Simulation summary

| Crystal | Symmetry | Theory | Result |
|---|---|---|---|
| Ge2RhY2 | C2/m | DFT (r2SCAN) | unscreened Drude plasma energy 2.79 eV; minimum unscreened plasma energy over polarizations 2.22 eV; first (lowest) plasmon energy 15.46 eV; absorptance averaged over the solar spectrum in the opaque limit 51 %; T_vis of a 10 nm film 32 %; energy width ΔE of the hyperbolic window 0.00 eV |
| Sr4AgAu3 | Pmm2 | DFT (r2SCAN) | unscreened Drude plasma energy 4.14 eV; minimum unscreened plasma energy over polarizations 3.43 eV; first (lowest) plasmon energy 7.33 eV; Q_LSP (−ε′/ε″) at 633 nm 0.71; absorptance averaged over the solar spectrum in the opaque limit 41 %; T_vis of a 10 nm film 52 % |
| MoNi2Rh | Pmm2 | DFT (r2SCAN) | unscreened Drude plasma energy 3.25 eV; minimum unscreened plasma energy over polarizations 2.96 eV; first (lowest) plasmon energy 23.20 eV; absorptance averaged over the solar spectrum in the opaque limit 34 %; T_vis of a 10 nm film 8 %; energy width ΔE of the hyperbolic window 0.00 eV |
| Al3Au6Ca2 | R-3c | DFT (r2SCAN) | unscreened Drude plasma energy 3.58 eV; first (lowest) plasmon energy 10.79 eV; Q_LSP (−ε′/ε″) at 633 nm 0.57; absorptance averaged over the solar spectrum in the opaque limit 35 %; T_vis of a 10 nm film 30 %; energy width ΔE of the hyperbolic window 0.00 eV |
| Fe4ScSn | F-43m | DFT (r2SCAN) | unscreened Drude plasma energy 3.05 eV; first (lowest) plasmon energy 15.85 eV; Q_LSP (−ε′/ε″) at 633 nm 0.05; absorptance averaged over the solar spectrum in the opaque limit 43 %; T_vis of a 10 nm film 22 %; mean ε2 over 800–2500 nm (interband only, no Drude term) 42 |
| Ni2RuSc4 | R-3m | DFT (r2SCAN) | unscreened Drude plasma energy 3.94 eV; minimum unscreened plasma energy over polarizations 3.86 eV; first (lowest) plasmon energy 13.05 eV; absorptance averaged over the solar spectrum in the opaque limit 45 %; T_vis of a 10 nm film 35 %; energy width ΔE of the hyperbolic window 0.00 eV |
| Heusler AlHfNi2 | - | DFT (r2SCAN) | unscreened Drude plasma energy 4.76 eV; first (lowest) plasmon energy 16.41 eV; absorptance averaged over the solar spectrum in the opaque limit 46 %; T_vis of a 10 nm film 32 %; mean ε2 over 800–2500 nm (interband only, no Drude term) 28 |
| Ag3Pd4Te | I4/mmm | DFT (r2SCAN) | unscreened Drude plasma energy 4.43 eV; minimum unscreened plasma energy over polarizations 3.67 eV; Q_LSP (−ε′/ε″) at 633 nm 0.29; absorptance averaged over the solar spectrum in the opaque limit 40 %; T_vis of a 10 nm film 28 %; energy width ΔE of the hyperbolic window 0.00 eV |